{"formula": "F-43m BN(100) on P4/mbm RbAlF4(001)", "xc": "r2SCAN+rVV10 with HSE06 band edges", "valence band offset of BN with respect to RbAlF4 [eV]": 2.02, "conduction band offset of BN with respect to RbAlF4 [eV]": -1.85}
{"formula": "film of InSe (0001) (P-6m2) on CaF2 (111)", "xc": "r2SCAN+rVV10 with HSE06 band edges", "valence band offset of InSe with respect to CaF2 [eV]": 4.02, "conduction band offset of InSe with respect to CaF2 [eV]": -4.37}